Computed values

Crystal	Symmetry	Method	Remark	Result
MnRh2TeO8	P2/m	r2SCAN+U	has imaginary modes; may be too low, without LO-TO splitting	phonon cut-off frequency ν_max 749 cm⁻¹
Fe2Co3Ge	P-3m1, #164	DFT (r2SCAN)	-	phonon cut-off frequency ν_max 310 cm⁻¹; average phonon frequency 218 cm⁻¹; Debye temp. (from avg. phonon frequency) 419 K; largest gap in the phonon spectrum 0 cm⁻¹; vibrational energy at 0 K 40.6 meV per atom; c_V(298 K) 0.376 J/g·K
Na3ScBr6	P-31c	r2SCAN+rVV10	-	phonon cut-off frequency ν_max 292 cm⁻¹; average phonon frequency 123 cm⁻¹; Debye temp. (from avg. phonon frequency) 235 K; largest gap in the phonon spectrum 41 cm⁻¹; vibrational energy at 0 K 22.8 meV per atom; c_V(298 K) 0.405 J/g·K
LaB5O9	P21/c, #14	DFT (r2SCAN)	-	phonon cut-off frequency ν_max 1488 cm⁻¹; highest zone-centre LO frequency 1488 cm⁻¹; average phonon frequency 651 cm⁻¹; Debye temp. (from avg. phonon frequency) 1250 K; largest gap in the phonon spectrum 113 cm⁻¹; vibrational energy at 0 K 121.1 meV per atom
BaPdWO6	P312	DFT (r2SCAN)	-	phonon cut-off frequency ν_max 771 cm⁻¹; average phonon frequency 353 cm⁻¹; Debye temp. (from avg. phonon frequency) 677 K; largest gap in the phonon spectrum 141 cm⁻¹; vibrational energy at 0 K 65.7 meV per atom; c_V(298 K) 0.326 J/g·K
Co2Si-type Pd2Sn	-	DFT (r2SCAN)	-	phonon cut-off frequency ν_max 201 cm⁻¹; average phonon frequency 121 cm⁻¹; Debye temp. (from avg. phonon frequency) 231 K; largest gap in the phonon spectrum 0 cm⁻¹; vibrational energy at 0 K 22.4 meV per atom; c_V(298 K) 0.219 J/g·K
Sr2Te3O8	C2/c	DFT (r2SCAN)	-	phonon cut-off frequency ν_max 789 cm⁻¹; highest zone-centre LO frequency 789 cm⁻¹; average phonon frequency 308 cm⁻¹; Debye temp. (from avg. phonon frequency) 592 K; largest gap in the phonon spectrum 65 cm⁻¹; vibrational energy at 0 K 57.4 meV per atom
Mg3ZnV8O16	C2, #5	r2SCAN+U	-	phonon cut-off frequency ν_max 694 cm⁻¹; highest zone-centre LO frequency 692 cm⁻¹; average phonon frequency 393 cm⁻¹; Debye temp. (from avg. phonon frequency) 754 K; largest gap in the phonon spectrum 29 cm⁻¹; vibrational energy at 0 K 73.1 meV per atom
La2ScRhO6	P21/c, #14	DFT (r2SCAN)	-	phonon cut-off frequency ν_max 688 cm⁻¹; average phonon frequency 320 cm⁻¹; Debye temp. (from avg. phonon frequency) 613 K; largest gap in the phonon spectrum 45 cm⁻¹; vibrational energy at 0 K 59.4 meV per atom; c_V(298 K) 0.383 J/g·K
WF5	C2/c, #15	r2SCAN+U+rVV10	-	phonon cut-off frequency ν_max 740 cm⁻¹; average phonon frequency 292 cm⁻¹; Debye temp. (from avg. phonon frequency) 559 K; largest gap in the phonon spectrum 40 cm⁻¹; vibrational energy at 0 K 54.2 meV per atom; c_V(298 K) 0.437 J/g·K
Ca3NbN3	Cmcm, #63	DFT (r2SCAN)	-	phonon cut-off frequency ν_max 773 cm⁻¹; average phonon frequency 298 cm⁻¹; Debye temp. (from avg. phonon frequency) 572 K; largest gap in the phonon spectrum 136 cm⁻¹; vibrational energy at 0 K 55.5 meV per atom; c_V(298 K) 0.565 J/g·K
InAsS3	Pnma, #62	r2SCAN+rVV10	-	phonon cut-off frequency ν_max 366 cm⁻¹; highest zone-centre LO frequency 366 cm⁻¹; average phonon frequency 192 cm⁻¹; Debye temp. (from avg. phonon frequency) 369 K; largest gap in the phonon spectrum 0 cm⁻¹; vibrational energy at 0 K 35.7 meV per atom
Rb2AgNbS4	Fddd, #70	r2SCAN+rVV10	-	phonon cut-off frequency ν_max 447 cm⁻¹; highest zone-centre LO frequency 444 cm⁻¹; average phonon frequency 168 cm⁻¹; Debye temp. (from avg. phonon frequency) 323 K; largest gap in the phonon spectrum 148 cm⁻¹; vibrational energy at 0 K 31.3 meV per atom
Sr3CrSb2O9	P-3m1, #164	r2SCAN+U	has imaginary modes; may be too low, without LO-TO splitting	phonon cut-off frequency ν_max 699 cm⁻¹
Al2(CN2)3	R-3c, #167	DFT (r2SCAN)	-	phonon cut-off frequency ν_max 2316 cm⁻¹; average phonon frequency 664 cm⁻¹; Debye temp. (from avg. phonon frequency) 1273 K; largest gap in the phonon spectrum 681 cm⁻¹; vibrational energy at 0 K 123.5 meV per atom; c_V(298 K) 0.925 J/g·K
Cu2CdSiTeS3	Cm, #8	DFT (r2SCAN)	-	phonon cut-off frequency ν_max 505 cm⁻¹; highest zone-centre LO frequency 505 cm⁻¹; average phonon frequency 199 cm⁻¹; Debye temp. (from avg. phonon frequency) 382 K; largest gap in the phonon spectrum 89 cm⁻¹; vibrational energy at 0 K 37.0 meV per atom
Mn2FeWO6	P1, #1	r2SCAN+U	-	phonon cut-off frequency ν_max 791 cm⁻¹; highest zone-centre LO frequency 791 cm⁻¹; average phonon frequency 329 cm⁻¹; Debye temp. (from avg. phonon frequency) 631 K; largest gap in the phonon spectrum 48 cm⁻¹; vibrational energy at 0 K 61.2 meV per atom
spinel MnCr2S4	Fd-3m	DFT (r2SCAN)	-	phonon cut-off frequency ν_max 382 cm⁻¹; highest zone-centre LO frequency 378 cm⁻¹; average phonon frequency 245 cm⁻¹; Debye temp. (from avg. phonon frequency) 471 K; largest gap in the phonon spectrum 0 cm⁻¹; vibrational energy at 0 K 45.7 meV per atom
K2S2O7	C2/c	DFT (r2SCAN)	-	phonon cut-off frequency ν_max 1343 cm⁻¹; highest zone-centre LO frequency 1343 cm⁻¹; average phonon frequency 463 cm⁻¹; Debye temp. (from avg. phonon frequency) 887 K; largest gap in the phonon spectrum 243 cm⁻¹; vibrational energy at 0 K 86.0 meV per atom
CdBe4Te5	I-4m2, #119	r2SCAN+rVV10	-	phonon cut-off frequency ν_max 518 cm⁻¹; average phonon frequency 239 cm⁻¹; Debye temp. (from avg. phonon frequency) 459 K; largest gap in the phonon spectrum 192 cm⁻¹; vibrational energy at 0 K 44.5 meV per atom; c_V(298 K) 0.274 J/g·K
LaTaO4	P2/c	DFT (r2SCAN)	-	phonon cut-off frequency ν_max 817 cm⁻¹; highest zone-centre LO frequency 817 cm⁻¹; average phonon frequency 341 cm⁻¹; Debye temp. (from avg. phonon frequency) 655 K; largest gap in the phonon spectrum 7 cm⁻¹; vibrational energy at 0 K 63.5 meV per atom
Mn3Sn2	Pnma, #62	DFT (r2SCAN)	-	phonon cut-off frequency ν_max 253 cm⁻¹; average phonon frequency 148 cm⁻¹; Debye temp. (from avg. phonon frequency) 284 K; largest gap in the phonon spectrum 0 cm⁻¹; vibrational energy at 0 K 27.6 meV per atom; c_V(298 K) 0.295 J/g·K
HgCd2Se3	Cc, #9	r2SCAN+rVV10	-	phonon cut-off frequency ν_max 199 cm⁻¹; highest zone-centre LO frequency 199 cm⁻¹; average phonon frequency 116 cm⁻¹; Debye temp. (from avg. phonon frequency) 223 K; largest gap in the phonon spectrum 22 cm⁻¹; vibrational energy at 0 K 21.6 meV per atom
Ca2MgMoO6	P21/c, #14	DFT (r2SCAN)	-	phonon cut-off frequency ν_max 802 cm⁻¹; average phonon frequency 358 cm⁻¹; Debye temp. (from avg. phonon frequency) 687 K; largest gap in the phonon spectrum 49 cm⁻¹; vibrational energy at 0 K 66.6 meV per atom; c_V(298 K) 0.646 J/g·K
Mg14NiMnO16	P4/mmm	r2SCAN+U	-	phonon cut-off frequency ν_max 696 cm⁻¹; highest zone-centre LO frequency 684 cm⁻¹; average phonon frequency 386 cm⁻¹; Debye temp. (from avg. phonon frequency) 740 K; largest gap in the phonon spectrum 0 cm⁻¹; vibrational energy at 0 K 71.8 meV per atom
beta-GeSe2	P21/c, #14	r2SCAN+rVV10	-	phonon cut-off frequency ν_max 335 cm⁻¹; highest zone-centre LO frequency 335 cm⁻¹; average phonon frequency 160 cm⁻¹; Debye temp. (from avg. phonon frequency) 308 K; largest gap in the phonon spectrum 30 cm⁻¹; vibrational energy at 0 K 29.8 meV per atom
Ti3InN	Cmcm, #63	DFT (r2SCAN)	-	phonon cut-off frequency ν_max 618 cm⁻¹; average phonon frequency 276 cm⁻¹; Debye temp. (from avg. phonon frequency) 530 K; largest gap in the phonon spectrum 128 cm⁻¹; vibrational energy at 0 K 51.4 meV per atom; c_V(298 K) 0.387 J/g·K
HfFe6Ge6	P6/mmm, #191	DFT (r2SCAN)	may be too low, without LO-TO splitting	phonon cut-off frequency ν_max 329 cm⁻¹
Cu2HgGeTe2Se2	C2	r2SCAN+rVV10	may be too low, without LO-TO splitting	phonon cut-off frequency ν_max 258 cm⁻¹
CuMnGeS4	Imma	DFT (r2SCAN)	-	phonon cut-off frequency ν_max 381 cm⁻¹; average phonon frequency 209 cm⁻¹; Debye temp. (from avg. phonon frequency) 400 K; largest gap in the phonon spectrum 0 cm⁻¹; vibrational energy at 0 K 38.8 meV per atom; c_V(298 K) 0.497 J/g·K
In2O3	Pbca	DFT (r2SCAN)	-	phonon cut-off frequency ν_max 617 cm⁻¹; average phonon frequency 325 cm⁻¹; Debye temp. (from avg. phonon frequency) 623 K; largest gap in the phonon spectrum 0 cm⁻¹; vibrational energy at 0 K 60.4 meV per atom; c_V(298 K) 0.358 J/g·K
CuRu2O6	P42/mnm, #136	DFT (r2SCAN)	may be too low, without LO-TO splitting	phonon cut-off frequency ν_max 745 cm⁻¹